r2SCAN+rVV10 run on UIn2Br4F2 [C2/m] finished: Br quadrupolar coupling magnitude = 78.5 MHz, frequency of the uppermost Br NQR line = 40.3 MHz, V_zz(F) = 2.44 ×10²¹ V/m², fluorine electric field gradient (EFG) asymmetry parameter = 0.15
r2SCAN+U run on MnGaAlO4 [Cmcm] finished: Ga quadrupolar coupling magnitude = 31.4 MHz, frequency of the uppermost Ga NQR line = 16.8 MHz, V_zz(Al) = 1.90 ×10²¹ V/m², aluminum electric field gradient (EFG) asymmetry parameter = 0.54, Al quadrupolar coupling magnitude = 6.73 MHz, frequency of the uppermost Al NQR line = 1.92 MHz
r²SCAN run on MnNdGe [P4/nmm] finished: Ge quadrupolar coupling magnitude = 9.07 MHz, frequency of the uppermost Ge NQR line = 1.51 MHz
r²SCAN run on SrZnC2N4 [Cmcm] finished: Zn quadrupolar coupling magnitude = 7.91 MHz, frequency of the uppermost Zn NQR line = 2.21 MHz
r2SCAN+rVV10 run on VMnS4 [P2/m] finished: V quadrupolar coupling magnitude = 5.45 MHz, frequency of the uppermost V NQR line = 1.15 MHz
r²SCAN run on Mn2Pt3Cu [Pmmm] finished: Cu quadrupolar coupling magnitude = 5.64 MHz, frequency of the uppermost Cu NQR line = 2.97 MHz
r2SCAN+U run on NaFe2HP2O8 [P-1] finished: H quadrupolar coupling magnitude = 0.176 MHz, frequency of the uppermost H NQR line = 0.138 MHz
r2SCAN+U run on CoLi6Br6Cl2 [R-3m] finished: Br quadrupolar coupling magnitude = 51.0 MHz, frequency of the uppermost Br NQR line = 25.6 MHz, V_zz(Cl) = -0.038 ×10²¹ V/m², chlorine electric field gradient (EFG) asymmetry parameter = 0.03, Cl quadrupolar coupling magnitude = 0.075 MHz, frequency of the uppermost Cl NQR line = 0.038 MHz